First-principles data

When R3m GeTe(11-20) on P2/c ScTaO4(110) is calculated with r²SCAN+rVV10 with HSE06 band edges, the valence band offset (film relative to the substrate) is 4.08 eV and the conduction band offset (film relative to the substrate) is -1.01 eV.
We ran r²SCAN+rVV10 with HSE06 band edges on a MgTiO3(01-12) [R-3]/GeO2(10-10) [P3_121] stack and found that its valence band offset (film relative to the substrate) is 0.88 eV and its conduction band offset (film relative to the substrate) is 0.71 eV.
We ran r²SCAN+rVV10 with HSE06 band edges on a GdTaO4(001) [P2/c]/SiO2(001) [P4_32_12] stack (remark: 4f levels left out) and found that its valence band offset (film relative to the substrate) is 0.586 eV and its conduction band offset (film relative to the substrate) is -1.40 eV.
We ran r²SCAN+rVV10 with HSE06 band edges on an InGaP2(100) [P-4m2] [zincblende (110)]/Ba2ZrO4(001) [I4/mmm] stack and found that its valence band offset (film relative to the substrate) is 1.54 eV and its conduction band offset (film relative to the substrate) is -1.29 eV.
When Fd-3m Si(110) on I-42d ZnSnP2(110) is calculated with r²SCAN+rVV10 with HSE06 band edges (remark: not checked against measurements), the valence band offset (film relative to the substrate) is 0.02 eV and the conduction band offset (film relative to the substrate) is -0.58 eV.
When a MoO3(100) [Pnma]/Sr2PdO3(001) [Immm] stack is calculated with r²SCAN+rVV10 with HSE06 band edges, the valence band offset (film relative to the substrate) is -2.43 eV and the conduction band offset (film relative to the substrate) is -1.26 eV.
When a BN(110) [F-43m]/CuBSe2(101) [I-42d] stack is calculated with r²SCAN+rVV10 with HSE06 band edges, the valence band offset (film relative to the substrate) is -2.94 eV and the conduction band offset (film relative to the substrate) is 0.51 eV.
We ran HSE on I-42d CuInSe2(103) on I-42d CuInS2(103), fit 3 (remark: not checked against measurements) and found that its valence band offset (film relative to the substrate) is 0.20 eV and its conduction band offset (film relative to the substrate) is -0.26 eV. When the interface of CuInS2 with CuInSe2 is measured, the valence band offset is 0.87 eV (in size, core-level XPS).
We ran r²SCAN+rVV10 with HSE06 band edges on a ZnTe(110) [F-43m]/PbTi3O7(100) [P2_1/m] stack and found that its valence band offset (film relative to the substrate) is 1.14 eV and its conduction band offset (film relative to the substrate) is -0.11 eV.
We ran r²SCAN+rVV10 with HSE06 band edges on a WS2(0001) [P6_3/mmc]/Rb2CaH4(001) [I4/mmm] stack and found that its valence band offset (film relative to the substrate) is 0.05 eV and its conduction band offset (film relative to the substrate) is -2.88 eV.
When a Sr2ZnN2(001) [I4/mmm]/GaSb(100) [F-43m] stack is calculated with r²SCAN+rVV10 with HSE06 band edges, the valence band offset (film relative to the substrate) is -0.838 eV and the conduction band offset (film relative to the substrate) is 0.168 eV.
When a MgO(100) [Fm-3m]/Zn2SnO4(001) [Imma] [spinel (100)] stack, coincidence cell 2 is calculated with r²SCAN+rVV10 with HSE06 band edges, the valence band offset (film relative to the substrate) is 0.0740 eV and the conduction band offset (film relative to the substrate) is 3.95 eV.
When a CsF(100) [Fm-3m]/CaAgAs(10-10) [P-62m] stack is calculated with r²SCAN+rVV10 with HSE06 band edges, the valence band offset (film relative to the substrate) is -5.65 eV.
When Pnma BaH2(100) on I-42d AgGaTe2(101) is calculated with r²SCAN+rVV10 with HSE06 band edges, the valence band offset (film relative to the substrate) is -1.17 eV and the conduction band offset (film relative to the substrate) is 1.66 eV.
When P212121 Ag2SiO3(011) on P42/mnm TiO2(100) is calculated with r²SCAN+rVV10 with HSE06 band edges, the valence band offset (film relative to the substrate) is 0.670 eV and the conduction band offset (film relative to the substrate) is -0.685 eV.
When a CdS(100) [F-43m]/CuAlTe2(001) [I-42d] stack, coincidence cell 3 is calculated with r²SCAN+rVV10 with HSE06 band edges (remark: not checked against measurements), the valence band offset (film relative to the substrate) is -1.51 eV and the conduction band offset (film relative to the substrate) is -1.51 eV.
We ran r²SCAN+rVV10 with HSE06 band edges on a MgMoN2(10-10) [P6_3/mmc]/AlInN2(100) [Pmc2_1] [wurtzite (11-20)] stack and found that its valence band offset (film relative to the substrate) is 1.78 eV and its conduction band offset (film relative to the substrate) is 0.55 eV.
We ran r²SCAN+rVV10 with HSE06 band edges on a HfO2(101) [P4_2/nmc]/CaCrO4(100) [I4_1/amd] stack and found that its valence band offset (film relative to the substrate) is 0.28 eV and its conduction band offset (film relative to the substrate) is 3.03 eV.
When I-42m Cu2WS4(001) on Fd-3m Ge(110), fit 3 is calculated with r²SCAN+rVV10 with HSE06 band edges, the valence band offset (film relative to the substrate) is -1.25 eV and the conduction band offset (film relative to the substrate) is 0.379 eV.
We ran r²SCAN+rVV10 with HSE06 band edges on a Cu2ZnSnSe4(100) [I-4]/Ba4As2O(001) [I4/mmm] stack and found that its valence band offset (film relative to the substrate) is -0.61 eV and its conduction band offset (film relative to the substrate) is -0.98 eV.
When a GaSb(100) [F-43m]/ZnSnSb2(100) [I-42d] stack, coincidence cell 3 is calculated with r²SCAN+rVV10 with HSE06 band edges (remark: not checked against measurements), the valence band offset (film relative to the substrate) is -0.10 eV and the conduction band offset (film relative to the substrate) is 0.15 eV.
When a MgSb2O6(101) [P4_2/mnm]/SiO2(10-10) [P3_221] stack is calculated with r²SCAN+rVV10 with HSE06 band edges, the valence band offset (film relative to the substrate) is 0.576 eV and the conduction band offset (film relative to the substrate) is -4.02 eV.
When a GaAs(110) [F-43m]/AlInAs2(112) [P-4m2] [zincblende (110)] stack, coincidence cell 2 is calculated with HSE (remark: not checked against measurements), the valence band offset (film relative to the substrate) is 0.12 eV and the conduction band offset (film relative to the substrate) is 0.04 eV.
We ran r²SCAN+rVV10 with HSE06 band edges on a Li2CeP2(0001) [P-3m1]/GaAs(111)B [F-43m] stack and found that its valence band offset (film relative to the substrate) is -0.98 eV and its conduction band offset (film relative to the substrate) is -0.85 eV.